DFT results

| Compound | Space group | System | Functional | Result |
|---|---|---|---|---|
| Li2CaGeSe4 | No. 121 | - | DFT (r2SCAN) | E_f -1.24 eV atom⁻¹ |
| Mn3Sn | No. 194 | - | r²SCAN0 | E_f -0.06 eV atom⁻¹ |
| Cs4RaCl6 | No. 167 | - | r²SCAN+rVV10 | Cs 5p orbital occupancy per atom 6.0; band center ε_5p − E_VBM of occupied Cs states -5.96 eV; Cl 3p orbital occupancy per atom 5.8; band center ε_3p − E_VBM of occupied Cl states -0.49 eV |
| Cu2HgGeTeS3 | No. 8 | Mo incorporated on the Cu sublattice | r²SCAN, against HSE06's band edges | trap depth of the deepest defect level, relative to the nearest band edge 0.21 eV; defect-related photoluminescence (PL) peak energy 0.47 eV; classical carrier capture barrier ΔEb 0.33 eV |
| MgO | No. 225 | H interstitial next to Na incorporated on the Mg sublattice | DFT (r2SCAN) | metastable (0/-1) acceptor level above the valence band 5.23 eV; metastable (-1/-2) double acceptor level above the valence band 3.96 eV |
| LaRh2GaSi | No. 107 | - | DFT (r2SCAN) | average Bader volume of La 21.0 Å³; average Bader volume of Rh 19.7 Å³; average Bader volume of Ga 16.0 Å³; average Bader volume of Si 14.9 Å³ |
| Ba2PuTcO6 | No. 225 | - | DFT (r2SCAN) | m*_DOS (electrons) 23 m₀; conduction-band effective DOS at 300 K 2.8e+21 per cm³; energy distance to the next-lowest conduction band with the same spin orientation 0.38 eV; hole eff. mass 7.3 m₀; hole density-of-states effective mass 15 m₀; NV (300 K) 1.4e+21 per cm³ |
| Sn6Se5 | No. 12 | - | r²SCAN+rVV10 | V/N 26.7 Å³ per atom |
| Sn3S3Se2Te | P3m1 | -1.6% biaxial strain in the (0001) plane | r²SCAN+D3(BJ) | ΔE vs. the undeformed cell 5.844 meV per atom; average in-plane stress (σxx + σyy)/2 (tensile > 0) -2.251 GPa |
| MgSc5N6 | No. 12 | - | DFT (r2SCAN) | electric field gradient Vzz at Mg 0.10 ×10²¹ V/m²; EFG asymmetry parameter η at the Mg site 0.43; absolute value of eQV_zz/h at the magnesium nucleus 0.484 MHz; highest-frequency Mg NQR line 0.140 MHz |
| HfPtNiZn | F-43m | - | r²SCAN+rVV10 | electronic density of states near the Fermi level (within about 0.4 eV) 0.550 states/eV per atom |
| AgCuBr4 | No. 15 | - | r²SCAN+rVV10 | energy above the ground-state hull 11 meV per atom; cohesive energy 2.56 eV atom⁻¹; theoretical density 5.05 g cm⁻³ |